compound; functional; conventional cell volume [Å³]; number of atoms in the cell
monoclinic copper monoxide; MS2; 86.56; 8